| Compound | Symmetry | Theory | Result |
|---|---|---|---|
| orthorhombic O$_6$Sn$_2$Ti | C222, No. 21 | PBEsol | unit cell volume (Z = 2) 393.1 Å³; volume per atom 21.84 Å³ |
| AlGaIn₂O₆ | P6̄m2 | SevenNet-l3i5+D3(BJ) (machine-learned potential) | unit cell volume 114.3 Å³; number of formula units Z 1 |
| triclinic Ag$_3$Br$_2$Cl$_2$ | P-1, No. 2 | r2SCAN | unit cell volume 171.9 Å³; number of atoms in the cell 7 |
| RbICl2 | P63/mmc | r2SCAN | unit cell volume 376.3 Å³; number of formula units Z 2 |
| tetragonal BaGeNi | P4/nmm, No. 129 | PET-OMat-S (machine-learned potential) | unit cell volume 170.0 Å³; number of formula units Z 2 |
| Pt4Si3Ge | Pm | MACE-MPA-0 (machine-learned potential) | unit cell volume 124.6 Å³; number of formula units Z 1; volume per atom 15.57 Å³ |
| Ba2SiAs3 | Cmce | r2SCAN+rVV10 | unit cell volume 1419 Å³; number of formula units Z 8 |
| hexagonal indium monosulfide (InS) | P-6m2, No. 187 | r2SCAN+D3(BJ) | unit cell volume (8 atoms) 211.2 Å³ |
| orthorhombic Al$_4$RhW$_3$ | Cmmm, No. 65 | r2SCAN | unit cell volume 236.2 Å³; number of formula units Z 2; volume per atom 14.76 Å³ |
| cubic GaPt | P2$_1$3, No. 198 | r2SCAN | unit cell volume (8 atoms) 119.0 Å³; volume per atom 14.88 Å³ |
| hexagonal AlP$_3$Sc$_2$ | P-6m2, No. 187 | PBEsol | unit cell volume 106.9 Å³; number of atoms in the cell 6 |
| cubic indium(III) nitride (InN) | F-43m, No. 216 | PBEsol | unit cell volume (Z = 4) 124.2 Å³ |
| NaPtPS2O2 | Ima2 | r2SCAN | unit cell volume 624.6 Å³; number of atoms in the cell 28 |
| tetragonal GeP$_2$Sr | I-42d, No. 122 | r2SCAN | unit cell volume (16 atoms) 389.1 Å³ |
| CuBeGaTe3 | Cm | r2SCAN | unit cell volume (Z = 2) 308.2 Å³; volume per atom 25.68 Å³ |
| cubic NiTiZn$_2$ | Fm-3m, No. 225 | PBEsol | unit cell volume (16 atoms) 207.6 Å³ |
| Bi2SiS5 | P-1 | r2SCAN+rVV10 | unit cell volume 1660 Å³; number of atoms in the cell 64; volume per atom 25.93 Å³ |
| tetragonal ClO$_5$ReTc | P4/nmm, No. 129 | r2SCAN+rVV10 | unit cell volume (16 atoms) 244.3 Å³; volume per atom 15.27 Å³ |
| cubic Al$_{20}$Ti$_2$Yb | Fd-3m, No. 227 | r2SCAN | unit cell volume 3082 Å³; number of atoms in the cell 184 |
| cubic strontium plumbate (SrPbO$_3$) | Pm-3m, No. 221 | SevenNet-0 (machine-learned potential) | unit cell volume 78.93 Å³; number of formula units Z 1 |
| rhombohedral AlB$_5$N$_4$P$_2$ | R3, No. 146 | HSE06 | unit cell volume (hexagonal axes, Z = 3) 318.4 Å³ |
| cubic KNaO | F-43m, No. 216 | PBEsol | unit cell volume 215.9 Å³; number of formula units Z 4 |
| triclinic Ni$_2$O$_6$RuSn | P-1, No. 2 | r2SCAN+U+rVV10 | unit cell volume (Z = 2) 211.8 Å³ |
| Mg5B2 | R-3m | r2SCAN | unit cell volume (hexagonal axes) 1409 Å³; number of formula units Z 12; volume per atom 16.77 Å³ |
| PbY3N2 | P63/mmc | r2SCAN | unit cell volume 227.4 Å³; number of formula units Z 2 |
| monoclinic Bi$_2$In$_2$Ni$_3$ | C2/m, No. 12 | PBE | unit cell volume 282.2 Å³; number of formula units Z 2 |
| orthorhombic nickel monophosphide (NiP) | Pbca, No. 61 | r2SCAN | unit cell volume (Z = 8) 200.0 Å³ |
| orthorhombic ordered Sc$_{0.75}$Ga$_{0.25}$N | Fmmm, No. 69 | PBEsol | unit cell volume 690.5 Å³; number of atoms in the cell 64 |
| anatase-type zirconium dioxide | I4$_1$/amd, No. 141 | PBEsol | unit cell volume (12 atoms) 170.7 Å³; volume per atom 14.22 Å³ |
| HfO2 | P42/nmc | PET-MAD-S 1.6 (machine-learned potential) | unit cell volume 66.64 Å³; number of formula units Z 2 |
| monoclinic Cd$_2$IP$_3$ | C2/c, No. 15 | r2SCAN | unit cell volume 581.2 Å³; number of atoms in the cell 24 |
| monoclinic Cu$_2$GeHgS$_3$Te | Cm, No. 8 | r2SCAN | unit cell volume 350.7 Å³; number of formula units Z 2 |